With r2SCAN+rVV10 with HSE06 band edges, we obtain for S incorporated on the F sublattice (S_F) in C6H2PO2F5 in P2_1, monoclinic (site 2a at 0.22 0.74 0.64) a 0–0 transition energy for hole capture starting from charge state -1 of 2.83 eV, a structural relaxation energy after a defect of charge -1 captures a hole of 0.35 eV, an average phonon energy for hole capture in charge state -1 of 112 meV, a classical barrier for nonradiative hole capture in charge state -1 of 4.43 eV, a luminescence band maximum for radiative capture of a hole by the defect with charge -1 of 2.48 eV and a luminescence band width at 300 K for capture of a hole by the defect with charge -1 of 0.47 eV.